KCoB3O6 (C222_1, orthorhombic) / r2SCAN / unit-cell volume: 639.8 Å³ / number of formula units Z: 4